Computed values

RhVOF4 (space group P-1, no. 2) was studied in r2SCAN+U, where its E_f equals -2.07 eV per atom.
Within r2SCAN+rVV10, a cubic TmMg(110)/rock-salt HgPo(110) stack is found to have a W_sep of 2.39 J/m^2 and a minimum interfacial distance of 2.92 Å.
Within r2SCAN+rVV10, Ca15CrMn2Bi6N6 (space group P4/mmm, no. 123) is found to have an E_f of -1.10 eV per atom.
Within DFT (r2SCAN), Li5PSe4F2 (space group Amm2, no. 38) is found to have an electron DOS effective mass of 0.81 mₑ, an effective density of states in the conduction band at room temperature of 1.8e+19 cm⁻³, a splitting between the lowest and second-lowest conduction bands of 1.29 eV, a hole effective mass of 1.2 mₑ, a hole DOS mass mdh of 1.5 mₑ and a Nv at room temperature of 4.7e+19 cm⁻³.
melt-quenched amorphous B2O3–SiO2 (39.9 mol% B2O3, 60.1 mol% SiO2) was studied in r2SCAN+rVV10 (remark: a learned potential made the glass), where its dens. equals 2.021 g/cm³, its E equals 37.503 GPa, its average cation coordination equals 3.420, its average bond length equals 1.493 Å and its formation energy per atom equals -2.720 eV per atom.
Within PET-OMat-S (machine-learned potential), Ta5Ru3 (space group Cmmm) (remark: without LO-TO splitting) is found to have a maximum zone-center phonon frequency (no LO-TO splitting) of 210 cm^-1.
Within DFT (r2SCAN), Ni2AuTe3 (space group P-3m1) is found to have an EFG Vzz (Te) of 19.7 ×10²¹ V/m² and an EFG asymmetry parameter η at the Te site of 0.60.
Within PET-MAD-S 1.6 (machine-learned potential), LaOsSi3 (space group I4mm, no. 107) is found to have a lowest q = 0 optical phonon frequency ν_opt (minus sign if imaginary) of 102.7 cm^-1.
Within rVV10, Br_S (site 1 of 3) in In2Ga2S3Te (space group P3m1, no. 156) (1 of 12 replaced) (remark: doubtful) is found to have a substitutional energy of 0.49 eV.
Within hybrid DFT (HSE06), CaCoH4 (space group Cmcm, no. 63) is found to have a calculated band gap in one spin channel of 4.42 eV.
CaPdZn2Ga (space group Imm2, no. 44) was studied in DFT (r2SCAN), where its CIELAB lightness L* equals 89, its a* (CIELAB colour) equals -4, its yellowness (b*) equals 7 and its C* value in CIELAB color space equals 8.
Ca2Ti2SnO8 (space group C2/m, no. 12) was studied in G0W0+BSE, where its lowest direct exciton binding energy equals 1.121 eV, its energy of the first bright exciton equals 4.442 eV and its index of refraction n at a wavelength of 589 nm accounting for electron-hole attraction equals 2.068.